According to HSE06 with spin-orbit coupling where it matters, at 300 K, orthorhombic TmAuS₂ [Pnma] (remark: without spin-orbit coupling) has a HSE06 hole DOS mass of 2.69 m_0.